When Sn₃In₂Cu₃ in No. 166 is calculated with LDA, the density of states within about 0.2 eV of the Fermi energy is 0.326 states/eV per atom.

We ran r²SCAN+rVV10 on P6̄m2 TaN (101̄0) grown on Pnnm NiSb₂ (101) and found that its work of interfacial separation is 0.769 J/m2, its shortest distance across the interface is 2.14 Å and its ΔΦ (TaN relative to NiSb₂) is 0.812 eV.

We ran r²SCAN+rVV10 on C₅H₇N₃O₂ in No. 2 and found that its hull distance is 281 meV per atom, its cohesion energy is 4.64 eV/atom and its ρ_calc is 1.59 g/cm^3.

When a-Hf₃₁.₁Al₂.₇O₆₆.₂ is calculated with r²SCAN+rVV10 (remark: a learned potential made the glass), the Cahill–Pohl κ_min at 300 K is 0.93 W m-1 K-1, the Cahill-Pohl minimum thermal conductivity at high temperature is 1.0 W m-1 K-1, the vL is 4.82 km s⁻¹ and the transverse sound velocity is 2.51 km s⁻¹.

We ran the study of adsorption in HSE06 (starting from r²SCAN's structures) on Ti₃GaN₂(101̄0) in No. 194 and found that its HSE06 ΔE_ads(H) is -0.524 eV.

When BiLaBa₂O₆ in No. 148 is calculated with DSH, the theoretical minimum direct band gap is 4.725 eV. As measured, BiLaBa2O6 (monoclinic double perovskite, C2/m) has an optical gap of 1.77 eV (powder, diffuse reflectance).

When KAuN₁₂ in No. 15 is calculated with r2SCAN, the second-order elastic constant C11 is 21.8 GPa, the second-order elastic constant C12 is 13.7 GPa, the second-order elastic constant C13 is 10.2 GPa, the second-order elastic constant C22 is 36.6 GPa, the second-order elastic constant C23 is 13.0 GPa and the second-order elastic constant C33 is 18.8 GPa.

We ran r2SCAN on HfRu2IrB in P4/mmm and found that its Ru NQCC (absolute value) is 57.6 MHz and its EFG asymmetry (B) is 0.00.

We ran r²SCAN+rVV10 on a neutral Ni_Pt center (next to 7 Al and 1 Ni) in Al₇CuNiPt₃ in No. 38 (supercell of 24 atoms) and found that its density of states within about 0.4 eV of the Fermi energy is 0.368 states/eV per atom.

When conduction-band electrons in Dion–Jacobson Ta₂NdCsO₇ in No. 123 is calculated with r²SCAN with spin–orbit coupling, the thermopower at 900 K for a doping level of 1e+18 cm⁻³ is -590 μV/K, the thermopower at 900 K for a doping level of 1e+19 cm⁻³ is -392 μV/K, the thermopower at 900 K for a doping level of 1e+20 cm⁻³ is -202 μV/K and the thermopower at 900 K for a doping level of 1e+21 cm⁻³ is -59 μV/K.

When SrPdO3 in P63/mmc is calculated with HSE06+BSE, the excitation energy of the lowest-lying bright excitonic state is 3.025 eV.

We ran r2SCAN on Y2Mn2C3 in C2/m and found that its reflectivity at 450 nm is 42 %, its reflectivity at 550 nm is 41 %, its reflectivity at 633 nm is 48 % and its reflectivity at 650 nm is 48 %.